DFT results

Crystal, Space group, Theory, Result
Mg3Cr2F12, P2_1/c, r²SCAN, unit cell volume (34 atoms) 389.0 Å³
TlPrHg2Te4, P3m1, r²SCAN+rVV10, unit cell volume (Z = 1) 284.7 Å³; volume per atom 35.59 Å³
Lu9Al3SO2, P-3m1, SevenNet-l3i5 (machine-learned potential), unit cell volume (Z = 1) 309.0 Å³
Ba16O15Cl, Im-3m, r²SCAN0, unit cell volume 1382 Å³; number of atoms in the cell 64